Computed values

At the r2SCAN+rVV10 level, CH3N4NaO2 (P21/c) shows a H 1s orbital occupancy per atom of 0.4 and a hydrogen 1s band centre (filled states only, valence band top at zero) of -7.81 eV.
At the DFT-r2SCAN level, Pt2Au2Zn3 (C2/m) shows a Pt 5d orbital occupancy per atom of 9.3, a platinum 5d band centre (filled states only, Fermi level at zero) of -3.19 eV, an Au 5d orbital occupancy per atom of 9.8, a gold 5d band centre (filled states only, Fermi level at zero) of -4.94 eV, a Zn 3d orbital occupancy per atom of 10 and a zinc 3d band centre (filled states only, Fermi level at zero) of -7.49 eV.
According to DFT-r2SCAN, ZrSiSb (P4/nmm) has a Sb 5p orbital occupancy per atom of 3.4 and an antimony 5p band centre (filled states only, Fermi level at zero) of -2.77 eV.
At the r2SCAN+U level, MnSnO4 (I-4m2) shows a Mn 3d orbital occupancy per atom of 4.8, a manganese 3d band centre (filled states only, Fermi level at zero) of -3.98 eV, a Sn 5s orbital occupancy per atom of 0.6, a tin 5s band centre (filled states only, Fermi level at zero) of -6.69 eV, a Sn 5p orbital occupancy per atom of 0.8 and a tin 5p band centre (filled states only, Fermi level at zero) of -4.31 eV.